DFT results

When La3BiNTe (P2_1/m, No. 11) is calculated with r2SCAN+rVV10, the ρλ along the worst axis is 53.2 ×10⁻¹⁶ Ω m².
We ran r²SCAN on Y6NiIr (Pmc21) and found that its ρλ along the worst axis is 55.1 ×10⁻¹⁶ Ω m² and its transport spin polarization P_t is 3 %.